Calculated properties

According to r²SCAN+rVV10, the orthorhombic V2MoO8(010)/cubic GaP(110) interface has a shortest interatomic distance across the interface of 1.62 Å.
According to GGA-PBEsol, the Ir_{Os} defect in B2 Os3 U1 in P6/mmm, No. 191 (5.56% Ir) has an electronic density of states near the Fermi level (within about 0.4 eV) of 0.779 states/eV per atom, a spin polarization near E_F of 24.99 %, a total magnetic moment per cell of 6.947 Bohr magnetons and a largest local magnetic moment (spin contribution) of 1.158 Bohr magnetons.
According to r²SCAN+rVV10, Li2 Se6 U1 Y2 in C2/m, No. 12 has an enthalpy of formation of -1.8 eV atom⁻¹.
According to r²SCAN+U, Ca2 Na1 O6 Pu1 in P21/c, No. 14 has a n(Pu 6d) per atom summed over filled states of 1.7, a band center ε_6d − E_VBM of occupied Pu states of -3.22 eV, a n(Pu 5f) per atom summed over filled states of 4.7, a band center ε_5f − E_VBM of occupied Pu states of -1.78 eV, a n(O 2p) per atom summed over filled states of 4.8 and a band center ε_2p − E_VBM of occupied O states of -1.87 eV.
According to r²SCAN, ScGa2 in Imma has a 400–700 nm absorption cross section per volume of a sphere in water in the small-particle limit of 11 μm²/μm³ and a 700–1350 nm absorption cross section per volume of a sphere in water in the small-particle limit of 6.1 μm²/μm³.
According to r²SCAN, Ag5 Bi2 F12 in C2/m, No. 12 has a n(Ag 4d) per atom summed over filled states of 9.8, a band center ε_4d − E_VBM of occupied Ag states of -1.74 eV, a n(Bi 6s) per atom summed over filled states of 1.9, a band center ε_6s − E_VBM of occupied Bi states of -7.65 eV, a n(Bi 6p) per atom summed over filled states of 0.9 and a band center ε_6p − E_VBM of occupied Bi states of -4.69 eV.
At the r²SCAN level, Al3 Th1 in P63/mmc, No. 194 shows a net magnetization of 0.0 μB per atom.
At the r²SCAN level, Ni1 Pd2 Sn4 in R-3m, No. 166 shows a 400–700 nm absorption cross section per volume of a sphere in water in the small-particle limit of 13 μm²/μm³ and a 700–1350 nm absorption cross section per volume of a sphere in water in the small-particle limit of 4.8 μm²/μm³.
According to DD-RSH-CAM with spin-orbit coupling, Ga2 O3 in Im-3m, No. 229 has an offset of the lowest direct gap above the band gap calculated with DD-RSH-CAM of 0.00 eV.
At the r²SCAN+rVV10 level, C30H30Gd2N2O16 in P-1 shows a C24 of -0.4 GPa, a C25 of 4.2 GPa, a C26 of 9.1 GPa, a C34 of -2.7 GPa, a C35 of 2.3 GPa and a C36 of -11.3 GPa.
At the r²SCAN+rVV10 level, Ba8 Cl4 N1 P3 in R-3m, No. 166 shows an electron DOS mass m_de of 0.88 m0, an effective DOS N_c (T = 300 K) of 2.1e+19 cm⁻³, a gap to the next-higher conduction band of 0.01 eV, a hole eff. mass of 6.3 m0, a density-of-states mass m_d* for holes of 7.2 m0 and an effective DOS N_v (T = 300 K) of 4.9e+20 cm⁻³.
According to LDA, Cu1 Sc1 Se3 Zn1 in Cm, No. 8 has an enthalpy of formation of -0.8 eV atom⁻¹.
According to r²SCAN+SOC, p-type carriers in Ca1 P1 in P-62m, No. 189 (remark: The undoped crystal's own electrons and holes change the coefficient by 10 μV/K or more up to 10¹⁸ per cm³ at 600 K and up to 10¹⁹ at 900 K, and the second set's often at heavier doping and lower temperature too. Those values, of which some even have their sign reversed, hang on the gap, and on giving electrons and holes the same relaxation time. r2SCAN usually makes a gap too narrow. HSE06 gives these bands a gap of 0.97 eV) has a Seebeck coefficient S at T = 600 K and doping concentration 1e+18 cm⁻³ of 488 μV K⁻¹, a Seebeck coefficient S at T = 600 K and doping concentration 1e+19 cm⁻³ of 365 μV K⁻¹, a Seebeck coefficient S at T = 600 K and doping concentration 1e+20 cm⁻³ of 182 μV K⁻¹ and a Seebeck coefficient S at T = 600 K and doping concentration 1e+21 cm⁻³ of 58 μV K⁻¹.
At the r²SCAN+rVV10 level, I1 O1 Pa1 Te1 in R3m, No. 160 shows an E_above_hull of 11 meV/atom, a crystal binding energy relative to isolated atoms of 5.48 eV atom⁻¹, a crystal density of 7.98 g/cc and a formation enthalpy with spin-orbit coupling of -2.079 eV atom⁻¹.
At the r²SCAN level, the (001) facet of Hf1 O6 Pt1 Sr2 in P21/c, No. 14 (top layer Sr2O2, then 2 O, from the bulk band edges) shows a surface EA of 1.1 eV.
According to r²SCAN+rVV10, Rb1 S6 Sb1 in P21/c, No. 14 has a mean Bader atomic volume of rubidium of 29.5 Å^3, a mean Bader atomic volume of antimony of 25.0 Å^3 and a mean Bader atomic volume of sulfur of 27.5 Å^3.
At the derived from HSE06, and from the study of self-trapping (r²SCAN, with the carrier's self-interaction removed), with any spin-orbit correction level, scheelite-type HfGeO4 shows a calculated energy gap, corrected for any spin-orbit coupling, minus the depth of the self-trapped electron state below the CBM of 4.18 eV.
According to r²SCAN, S1 Ta6 in P-1, No. 2 (at 300 K) (remark: metallic, and in good metals electrons carry most of the heat; the lattice part leaves out scattering by electrons, so may be too high) has a phonon thermal conductivity along the a axis of 7.2 W m-1 K-1, a b-axis lattice thermal conductivity of 7.2 W m-1 K-1 and a lattice part of the thermal conductivity along c of 6.5 W m-1 K-1.
At the r²SCAN+rVV10 level, Cl6 Fr2 Tl1 Y1 in Fm-3m, No. 225 shows an E_above_hull of 19 meV/atom, a crystal density of 4.43 g/cc and a formation enthalpy with spin-orbit coupling of -2.264 eV atom⁻¹.
According to r²SCAN, ScHf3C2Se2 in P3m1 has a density of states at the Fermi energy of 0.32 per eV per atom.
According to r²SCAN, substitutional Zr on the Co site at the CoSi2(001)/Si(001) interface with a half-filled Co layer (1.69×10¹⁴ per cm²) (remark: another sort of site lies lower; a lone dopant may differ; an idealized interface; this method failed its lab check) has a change in n-type Schottky barrier height (doped − undoped) of -0.46 eV.
According to r²SCAN, Sc6Mg2CO in Fm-3m has a modulus of rigidity of 54.5 GPa, a tensile modulus of 135 GPa, a Poisson's coefficient ν of 0.24, a crystal density of 3.05 g/cc, a bulk modulus (K) of 88.0 GPa and a universal anisotropy index A^U of 1.0.
According to r²SCAN+rVV10, Cl14 Fr1 Hf1 in P1, No. 1 has a saturation magnetisation μ_0M_s of 0.024 T and a spin polarization P at the Fermi energy of -78 %.
According to rev-vdW-DF2+SOC, L10 PtMn (+1.6% uniaxial strain along [001]) has a largest magnitude of the atomic orbital moment μ_L of 0.038 Bohr magnetons.
At the GGA-PBEsol level, Hf1 Mo2 Nb1 in P4/mmm, No. 123 shows an incompressibility of 196 GPa.
According to r²SCAN, MnFe2In3 in Cmmm has an average volume per atom of 17 Å³ per atom.
According to r²SCAN+rVV10, Mg1 P2 Sr2 in Cmc21, No. 36 (at 600 K) has a frequency below which phonons contribute 50% of κ_L in 100 nm grains of 55 cm^-1 and a frequency below which phonons contribute 90% of κ_L in 100 nm grains of 197 cm^-1.
At the r²SCAN+U+rVV10 level, Ba1 Br4 Hg1 Mn1 in P21/m, No. 11 shows an E_above_hull of 129 meV/atom, a crystal density of 4.96 g/cc and a formation enthalpy with spin-orbit coupling of -1.492 eV atom⁻¹.
At the HSE level, H5 K2 Sc1 in P4/mmm, No. 123 (remark: doubtful: it includes the strain energy of another functional's geometry) shows an enthalpy of formation of -0.3 eV atom⁻¹.
According to r²SCAN+rVV10, amorphous Ge0.19Te0.26Se0.55 (remark: a learned potential made the glass; this method failed its lab check; its conductivities tend to be low) has a harmonic Allen-Feldman heat conductivity at 300 K of 0.127 W m-1 K-1 and a thermal diffusivity κ/(ρc) at 300 K of 0.104 mm²/s.
According to r²SCAN+rVV10 and r²SCAN, Sb1 Se2 in C2/m, No. 12 has a frequency of the most intense Raman mode of 216 cm^-1, a percentage of the total Raman spectral area in the strongest line of 54, a scattering efficiency of the strongest Raman line of 21000 ×10⁻⁹ per cm per sr, a Raman efficiency (total) of 39000 ×10⁻⁹ per cm per sr and an average electronic dielectric constant of 12.00.
At the r²SCAN level, Ti2NbSn in Cmcm shows an incompressibility of 137 GPa.